DFT results

We ran r2SCAN on DyCo2Si2 (I4/mmm) and found that its NN Co–Si separation is 2.25 angstrom and its NN Dy–Si separation is 2.99 angstrom.

When Sc6GeAs2S3 (C2/m) is calculated with r2SCAN, the NN Sc–Ge separation is 2.66 angstrom, the NN Sc–S separation is 2.67 angstrom and the NN Sc–As separation is 2.68 angstrom.

When Bi2Te2O7 (C2/m) is calculated with r2SCAN, the NN Te–O separation is 1.90 angstrom and the NN Bi–O separation is 2.20 angstrom.

We ran r2SCAN on Ta4AuGaC2 (P-6m2) and found that its NN Ta–C separation is 2.16 angstrom, its NN Ta–Ga separation is 2.81 angstrom and its NN Ta–Au separation is 2.88 angstrom.

When CaAlGe (Pnma) is calculated with r2SCAN, the NN Al–Ge separation is 2.59 angstrom and the NN Ca–Ge separation is 3.04 angstrom.

We ran r2SCAN+rVV10 on C15H14ClN3O5 (P-1) and found that its nearest-neighbour C–C distance is 1.38 angstrom and its NN C–Cl separation is 1.73 angstrom.

When Sc4MgAgIn2 (R-3m) is calculated with r2SCAN, the NN Sc–Ag separation is 2.92 angstrom, the NN Sc–In separation is 2.98 angstrom and the NN Sc–Mg separation is 3.09 angstrom.

When Hf4NbN5 (I4/m) is calculated with r2SCAN, the NN Hf–N separation is 2.21 angstrom and the NN Nb–N separation is 2.25 angstrom.

We ran r2SCAN on Nb5Sb (Cmmm) and found that its nearest-neighbour Nb–Nb distance is 2.84 angstrom and its NN Nb–Sb separation is 2.89 angstrom.

When Rb2Pu2VSe6 (C2/m) is calculated with r2SCAN+rVV10, the NN V–Se separation is 2.65 angstrom, the NN Pu–Se separation is 2.83 angstrom and the NN Rb–Se separation is 3.39 angstrom.

When CaCuSb (P6_3/mmc) is calculated with r2SCAN, the NN Cu–Sb separation is 2.56 angstrom and the NN Ca–Cu separation is 3.28 angstrom.

We ran r2SCAN on YAg3Al (P2_1/m) and found that its NN Ag–Al separation is 2.62 angstrom and its NN Y–Ag separation is 3.03 angstrom.

When TaCo6Al5 (Cmmm) is calculated with r2SCAN, the NN Co–Al separation is 2.48 angstrom and the NN Ta–Co separation is 2.51 angstrom.

We ran r2SCAN on CeTh2N4 (Pbam) and found that its NN Th–N separation is 2.33 angstrom and its NN Ce–N separation is 2.40 angstrom.

We ran r2SCAN on HfCr2 (Cmcm) and found that its nearest-neighbour Cr–Cr distance is 2.47 angstrom and its NN Hf–Cr separation is 2.89 angstrom.

When Li3CoMnO6 (C2) is calculated with r2SCAN+U, the NN Co–O separation is 1.83 angstrom, the NN Mn–O separation is 1.87 angstrom and the NN Li–O separation is 2.00 angstrom.

We ran r2SCAN on Sr2Y2Cu2O7 (Ima2) and found that its NN Cu–O separation is 1.90 angstrom, its NN Y–O separation is 2.15 angstrom and its NN Sr–O separation is 2.59 angstrom.

We ran r2SCAN on Dy3Ni7B2 (P6_3/mmc) and found that its NN Ni–B separation is 2.03 angstrom, its nearest-neighbour Ni–Ni distance is 2.50 angstrom and its NN Dy–Ni separation is 2.89 angstrom.

When Hf2Pt2GaSb (I-42d) is calculated with r2SCAN, the NN Hf–Pt separation is 2.65 angstrom, the NN Pt–Ga separation is 2.69 angstrom and the NN Pt–Sb separation is 2.73 angstrom.

When Zr2SnSiTe2 (P-4m2) is calculated with r2SCAN, the NN Sn–Si separation is 2.79 angstrom, the NN Zr–Sn separation is 2.97 angstrom and the NN Zr–Te separation is 3.00 angstrom.

We ran r2SCAN on La3Mg3Zn8 (Immm) and found that its nearest-neighbour Zn–Zn distance is 2.51 angstrom, its NN Mg–Zn separation is 2.72 angstrom and its NN La–Zn separation is 3.20 angstrom.

We ran r2SCAN on Li2MgPd2Sn2 (R-3m) and found that its NN Li–Pd separation is 2.66 angstrom, its NN Pd–Sn separation is 2.72 angstrom and its NN Mg–Pd separation is 2.83 angstrom.

When Pd3AuSn (Cmcm) is calculated with r2SCAN, the NN Pd–Au separation is 2.76 angstrom, the NN Pd–Sn separation is 2.76 angstrom and the nearest-neighbour Pd–Pd distance is 2.79 angstrom.

When Na2MgPuS4 (P2/m) is calculated with r2SCAN, the NN Mg–S separation is 2.64 angstrom, the NN Pu–S separation is 2.65 angstrom and the NN Na–S separation is 2.87 angstrom.